r2SCAN+rVV10 run on anti-Ruddlesden-Popper Ca4Sb2O finished: unit cell volume = 353.2 Å³, number of formula units Z = 2
SevenNet-l3i5 (machine-learned potential) run on GaAlTeO6 in P-42_1m, tetragonal finished: unit cell volume = 186.4 Å³, number of formula units Z = 2
r²SCAN run on BaSrWMoO8 in I-4, tetragonal finished: conventional cell volume (24 atoms) = 377.7 Å³
r²SCAN run on Cd2UO5 in C2/c, monoclinic finished: conventional cell volume = 468.5 Å³, number of formula units Z = 4
r²SCAN run on Y13Mg2 in C2/m finished: unit-cell volume (Z = 2) = 964.2 Å³
GGA-PBEsol run on BaAgSi in P213 finished: unit cell volume (Z = 4) = 318.4 Å³, volume per atom = 26.54 Å³
GGA-PBEsol run on Cu8GaGe2 in Immm finished: conventional cell volume = 279.0 Å³, number of formula units Z = 2, volume per atom = 12.68 Å³
r²SCAN run on La2Po2O7 in Fd-3m, cubic finished: unit cell volume = 1404 Å³, number of atoms in the cell = 88, volume per atom = 15.95 Å³